Compound, Space group, Theory, Electronic MFP λe (T = 300 K) [nm]
Ba2As, Fm-3m, DFT-PBEsol, 4.203